Computed values

cubic CdO6Sr2W was studied in PBEsol, where its conventional cell volume equals 556.2 Å³ and its number of atoms in the cell equals 40. Within PET-MAD-S 1.6 (machine-learned potential), ordered Ga0.5Al0.5P0.5As0.5 (space group Pmm2) is found to have a unit cell volume (4 atoms) of 86.47 Å³ and a volume per atom of 21.62 Å³.